Calculated properties

Within r²SCAN, LaIrO4 (P2_1/c, #14) is found to have a rigidity modulus of 35 GPa and an elastic modulus of 96 GPa.

Sc2Ir3PtSi4 (P-4m2) was studied in r²SCAN, where its rigidity modulus equals 62.9 GPa, its elastic modulus equals 171 GPa, its Poisson ratio (ν) equals 0.36, its theoretical density equals 10.2 g/cm^3, its hydrostatic bulk modulus equals 195 GPa and its universal anisotropy equals 0.13.

Within r²SCAN+rVV10, pyrite FeS2 (Pa-3) is found to have a rigidity modulus of 149 GPa and an elastic modulus of 342 GPa. Experimentally, it has a shear modulus of 132.5 GPa (pyrite, isotropic polycrystalline average) and a Young's modulus of 299.9 GPa (pyrite).

FeAu2ScO6 (C2/c, #15) was studied in r²SCAN+U, where its rigidity modulus equals 45.3 GPa, its elastic modulus equals 123 GPa, its Poisson ratio (ν) equals 0.36, its theoretical density equals 8.00 g/cm^3, its hydrostatic bulk modulus equals 134 GPa and its universal anisotropy equals 6.8.

Within r²SCAN, Ni5Rh3 (I-4m2, #119) is found to have a rigidity modulus of 105 GPa, an elastic modulus of 274 GPa, a Poisson ratio (ν) of 0.30, a theoretical density of 10.4 g/cm^3, a hydrostatic bulk modulus of 227 GPa and a universal anisotropy of 0.82.

SrMg2F6 (Pnma) was studied in r²SCAN, where its rigidity modulus equals 43 GPa and its elastic modulus equals 111 GPa.

Within r²SCAN, PtAgAu (C2/m, #12) is found to have a rigidity modulus of 39.6 GPa, an elastic modulus of 110 GPa, a Poisson ratio (ν) of 0.39, a theoretical density of 16.7 g/cm^3, a hydrostatic bulk modulus of 165 GPa and a universal anisotropy of 1.6.

Within r²SCAN, TiCu7Al5 (Imm2, #44) is found to have a rigidity modulus of 81.0 GPa, an elastic modulus of 204 GPa, a Poisson ratio (ν) of 0.26, a theoretical density of 6.05 g/cm^3, a hydrostatic bulk modulus of 140 GPa and a universal anisotropy of 0.17.

AuGeI5 (C2/c, #15) was studied in r²SCAN+rVV10, where its rigidity modulus equals 4 GPa and its elastic modulus equals 11 GPa.

Ba3Cr2O6 (R-3c, #167) was studied in r²SCAN+U, where its rigidity modulus equals 53.2 GPa, its elastic modulus equals 138 GPa, its Poisson ratio (ν) equals 0.30, its theoretical density equals 6.26 g/cm^3, its hydrostatic bulk modulus equals 114 GPa and its universal anisotropy equals 0.63.

Within r²SCAN+U, MnTaO3F (P-1, #2) is found to have a rigidity modulus of 44.9 GPa, an elastic modulus of 120 GPa, a Poisson ratio (ν) of 0.34, a theoretical density of 6.48 g/cm^3, a hydrostatic bulk modulus of 116 GPa and a universal anisotropy of 1.5.

Within r²SCAN+rVV10, NaGe10MoTe8Se4 (P3m1, #156) is found to have a rigidity modulus of 25 GPa and an elastic modulus of 61 GPa.

Fe7Al3 (C2/m, #12) was studied in r²SCAN+rVV10, where its rigidity modulus equals 60 GPa and its elastic modulus equals 160 GPa.

ordered ZnGa0.5Al2.5 (Cmcm, #63) was studied in r²SCAN, where its rigidity modulus equals 28.1 GPa, its elastic modulus equals 75.3 GPa, its Poisson ratio (ν) equals 0.34, its theoretical density equals 4.09 g/cm^3, its hydrostatic bulk modulus equals 77.5 GPa and its universal anisotropy equals 0.60.

Within r²SCAN, Y6CO3N2 (C2/m, #12) is found to have a rigidity modulus of 110 GPa, an elastic modulus of 266 GPa, a Poisson ratio (ν) of 0.22, a theoretical density of 5.92 g/cm^3, a hydrostatic bulk modulus of 156 GPa and a universal anisotropy of 0.02.

Within r²SCAN, Li2Mg6Al (Fmmm, #69) is found to have a rigidity modulus of 21 GPa and an elastic modulus of 52 GPa.

Y6CO2N3 (C2/m) was studied in r²SCAN, where its rigidity modulus equals 117 GPa, its elastic modulus equals 282 GPa, its Poisson ratio (ν) equals 0.20, its theoretical density equals 5.84 g/cm^3, its hydrostatic bulk modulus equals 159 GPa and its universal anisotropy equals 0.01.

orthorhombic CsMgH3 was studied in r²SCAN, where its rigidity modulus equals 16.4 GPa, its elastic modulus equals 39.0 GPa, its Poisson ratio (ν) equals 0.19, its theoretical density equals 3.07 g/cm^3, its hydrostatic bulk modulus equals 20.8 GPa and its universal anisotropy equals 0.13.

KSrVO4 (P2_12_12_1, #19) was studied in r²SCAN, where its rigidity modulus equals 35.1 GPa, its elastic modulus equals 89.0 GPa, its Poisson ratio (ν) equals 0.27, its theoretical density equals 3.72 g/cm^3, its hydrostatic bulk modulus equals 63.4 GPa and its universal anisotropy equals 0.06.

Within r²SCAN, CaZr2Ir2 (I4/mmm, #139) is found to have a rigidity modulus of 33 GPa and an elastic modulus of 91 GPa.

Within r²SCAN+rVV10, Sc4SbTe4 (C2/m, #12) is found to have a rigidity modulus of 35.0 GPa, an elastic modulus of 85.6 GPa, a Poisson ratio (ν) of 0.22, a theoretical density of 5.44 g/cm^3, a hydrostatic bulk modulus of 51.3 GPa and a universal anisotropy of 0.44.

Within r²SCAN, Ti3Pt3Zn2 (Immm, #71) is found to have a rigidity modulus of 83.4 GPa, an elastic modulus of 217 GPa, a Poisson ratio (ν) of 0.30, a theoretical density of 12 g/cm^3, a hydrostatic bulk modulus of 179 GPa and a universal anisotropy of 1.3.

Within r²SCAN+rVV10, Ca2W3O8 (Cm, #8) is found to have a rigidity modulus of 62 GPa and an elastic modulus of 163 GPa.

Ba4NiO5 (Immm, #71) was studied in r²SCAN, where its rigidity modulus equals 43 GPa and its elastic modulus equals 110 GPa.

Zr3Zn2Al (P4/mmm, #123) was studied in r²SCAN, where its rigidity modulus equals 38.0 GPa, its elastic modulus equals 102 GPa, its Poisson ratio (ν) equals 0.34, its theoretical density equals 6.42 g/cm^3, its hydrostatic bulk modulus equals 108 GPa and its universal anisotropy equals 4.9.

Within r²SCAN+rVV10, Ag2HgSiTe2Se2 (Fmm2, #42) is found to have a rigidity modulus of 12.9 GPa, an elastic modulus of 35.6 GPa, a Poisson ratio (ν) of 0.38, a theoretical density of 6.31 g/cm^3, a hydrostatic bulk modulus of 48.7 GPa and a universal anisotropy of 1.2.

Within r²SCAN, BaPt3Si (P4mm) is found to have a rigidity modulus of 48.1 GPa, an elastic modulus of 128 GPa, a Poisson ratio (ν) of 0.33, a theoretical density of 12.6 g/cm^3, a hydrostatic bulk modulus of 126 GPa and a universal anisotropy of 0.17.

Sc4Ge3 (I-43d, #220) was studied in r²SCAN, where its rigidity modulus equals 55 GPa and its elastic modulus equals 137 GPa.

AlRu2O6 (P4_2/mnm, #136) was studied in r²SCAN, where its rigidity modulus equals 117 GPa and its elastic modulus equals 305 GPa.

Within r²SCAN, Th2MoO4(AsO4)2 (C2/c, #15) is found to have a rigidity modulus of 28 GPa and an elastic modulus of 71 GPa.

YInO3 (Ibca) was studied in r²SCAN, where its rigidity modulus equals 59 GPa and its elastic modulus equals 156 GPa.

Within r²SCAN, Rh3Pt (Pm-3m, #221) is found to have a rigidity modulus of 142 GPa, an elastic modulus of 364 GPa, a Poisson ratio (ν) of 0.28, a theoretical density of 14.8 g/cm^3, a hydrostatic bulk modulus of 281 GPa and a universal anisotropy of 0.24.